First-principles data

PdAg2Zn4 in P2/m by r2SCAN => main component Vzz of the EFG tensor at Pd -3.14 ×10²¹ V/m², Pd-site field-gradient asymmetry parameter 0.69, Pd quadrupolar coupling constant CQ (absolute value) 50.1 MHz, highest ν_NQR(Pd) 14.0 MHz, main component Vzz of the EFG tensor at Ag 5.18 ×10²¹ V/m², Ag-site field-gradient asymmetry parameter 0.91
KHoIn2I6 in R3 by r2SCAN+rVV10 => main component Vzz of the EFG tensor at K 0.76 ×10²¹ V/m², K-site field-gradient asymmetry parameter 0.00, K quadrupolar coupling constant CQ (absolute value) 1.11 MHz, highest ν_NQR(K) 0.556 MHz
Tl2TeSe3 in C2/c by r2SCAN+rVV10 => main component Vzz of the EFG tensor at Tl 8.17 ×10²¹ V/m², Tl-site field-gradient asymmetry parameter 0.39, main component Vzz of the EFG tensor at Te 8.68 ×10²¹ V/m², Te-site field-gradient asymmetry parameter 0.90
Cs2AuIF8 in Immm by r2SCAN => main component Vzz of the EFG tensor at Cs 4.50 ×10²¹ V/m², Cs-site field-gradient asymmetry parameter 0.71, Cs quadrupolar coupling constant CQ (absolute value) 0.373 MHz, highest ν_NQR(Cs) 0.076 MHz, main component Vzz of the EFG tensor at I -234 ×10²¹ V/m², I-site field-gradient asymmetry parameter 0.01